Simulation summary

C18H14BrNO2 [P-1, no. 2] | r2SCAN+rVV10 | N 2p PDOS per atom integrated over occupied states 3.6 | N 2p-band center vs. VBM (occupied states) -4.08 eV | Br 4p PDOS per atom integrated over occupied states 5.0 | Br 4p-band center vs. VBM (occupied states) -3.27 eV
Th2FeLaN5 [I4/mcm, no. 140] | DFT-r2SCAN | Th 6d PDOS per atom integrated over occupied states 1.6 | DOS-weighted average of E − EF over occupied Th 6d states -3.63 eV | Th 5f PDOS per atom integrated over occupied states 0.7 | DOS-weighted average of E − EF over occupied Th 5f states -2.53 eV | N 2p PDOS per atom integrated over occupied states 4.0 | DOS-weighted average of E − EF over occupied N 2p states -3.18 eV
Zn2TeS [P-4m2, no. 115], CB electrons | HSE06 + spin-orbit coupling | maximum S²σ/τ at 300 K 1.7 ×10¹⁰ W/(m K² s) | maximum S²σ/τ at 600 K 4.6 ×10¹⁰ W/(m K² s) | maximum S²σ/τ at 900 K 8.9 ×10¹⁰ W/(m K² s)
LiRuF6 [P312], +3% biaxial strain in the (11-20) plane, other dimensions held | DD-PBE0 | maximum local spin moment 1.986 μB
P63/mmc PtSb (10-10) deposited on Cmce Bi2TeO6 (110) | r2SCAN+rVV10 | shortest interfacial contact distance 1.97 angstrom | interface dipole potential -0.45 eV
ScY5La6 [Immm, no. 71] | DFT-r2SCAN | mean Bader charge on lanthanum atoms 0.07 e | mean Bader charge on yttrium atoms -0.01 e | mean Bader charge on scandium atoms -0.37 e
R-3m CdCN2 (11-20) deposited on C2/c LuNbO4 (110) | r2SCAN+rVV10 with HSE06 band edges | valence band offset of the film with respect to the substrate 1.27 eV | conduction band offset of the film with respect to the substrate -0.34 eV
Pt2RbKCs2C4 [Cm, no. 8] | LAK (remark: doubtful: it includes the strain energy of another functional's geometry) | ΔE_mix vs. P3m1 CsRbPtC2 and P3m1 CsKPtC2 -0.084 meV per atom
AgZn2GaS4 [I-42m] | DFT-r2SCAN | static dielectric constant 8.8
Sr3NF3 [Pm-3m] | DFT-HSE06 | theoretical direct band gap 2.141 eV
Zn6RhNiSr2 [Fm-3m, no. 225] | DFT-r2SCAN | unscreened free-carrier plasma energy ħω_p 3.74 eV | position of the lowest plasmon resonance 12.25 eV | opaque-surface solar absorptance α_sol 54 % | daylight transmission at 10 nm thickness 40 % | mean imaginary part of the interband dielectric function from 800 to 2500 nm 13
La2Ag4In5 [Immm] | DFT-r2SCAN | volume-normalized absorption cross section of a small nanosphere in water (400–700 nm) 17 μm²/μm³ | volume-normalized absorption cross section of a small nanosphere in water (700–1350 nm) 4.3 μm²/μm³
yavapaiite-type BaTiP2O8 | DFT-r2SCAN | strongest IR peak position 936 cm-1 | integrated intensity of the strongest infrared absorption band 3357 km/mol | sum of infrared (IR) band intensities 14627 km/mol | highest polar LO phonon frequency 1182 cm-1
Zn3Ba4F14 [P-62m, no. 189] | DFT-r2SCAN | average electron effective mass 0.60 m_0
GaAgP2S6 [C2, no. 5] | r2SCAN and r2SCAN+rVV10 (remark: signs depend on the cell's orientation) | electronic term of the EO tensor element r22 0.61 pm/V | electronic term of the EO tensor element r61 -0.33 pm/V | electronic term of the EO tensor element r12 -0.33 pm/V | electronic term of the EO tensor element r32 -0.13 pm/V | electronic term of the EO tensor element r41 0.03 pm/V | electronic term of the EO tensor element r52 0.02 pm/V
ZnNiPr [P-62m, no. 189] | DFT-r2SCAN | reflection dip wavelength λ_dip 640 nm | reflectance at the dip minimum 53 %